{"compound": "CdSb-type ZnSb", "system": "n-type carriers", "method": "r2SCAN with spin–orbit coupling", "remark": "The undoped crystal's own electrons and holes change the coefficient by 10 μV/K or more up to 10¹⁹ per cm³ at 600 K and up to 10¹⁹ at 900 K, and the second set's often at heavier doping and lower temperature too. Those values hang on the gap, and on giving electrons and holes the same relaxation time. r2SCAN usually makes a gap too narrow. HSE06 gives these bands a gap of 0.57 eV", "highest power factor over relaxation time (300 K) [×10¹⁰ W/(m K² s)]": 16, "highest power factor over relaxation time (600 K) [×10¹⁰ W/(m K² s)]": 57, "highest power factor over relaxation time (900 K) [×10¹⁰ W/(m K² s)]": 100}
{"compound": "Ba2Si", "space_group": "Pnma", "system": "hole carriers", "method": "r2SCAN with spin–orbit coupling", "remark": "The undoped crystal's own electrons and holes change the coefficient by 10 μV/K or more up to 10¹⁸ per cm³ at 300 K, up to 10¹⁹ at 600 K and up to 10²⁰ at 900 K, and the second set's often at heavier doping and lower temperature too. Those values, of which some even have their sign reversed, hang on the gap, and on giving electrons and holes the same relaxation time. r2SCAN usually makes a gap too narrow. HSE06 gives these bands a gap of 0.32 eV", "highest power factor over relaxation time (with a coefficient of at least 100 microvolt per K, 300 K) [×10¹⁰ W/(m K² s)]": 3.9}
{"compound": "Sr2ScSbO6", "space_group": "P21/c", "system": "holes", "method": "HSE06 with spin–orbit coupling", "highest power factor over relaxation time (300 K) [×10¹⁰ W/(m K² s)]": 29, "highest power factor over relaxation time (600 K) [×10¹⁰ W/(m K² s)]": 46, "highest power factor over relaxation time (900 K) [×10¹⁰ W/(m K² s)]": 51}
{"compound": "Ni2In-type CaF2", "space_group": "P6_3/mmc", "system": "n-type carriers", "method": "HSE06 with spin–orbit coupling", "highest power factor over relaxation time (300 K) [×10¹⁰ W/(m K² s)]": 3.5, "highest power factor over relaxation time (600 K) [×10¹⁰ W/(m K² s)]": 9.7, "highest power factor over relaxation time (900 K) [×10¹⁰ W/(m K² s)]": 17}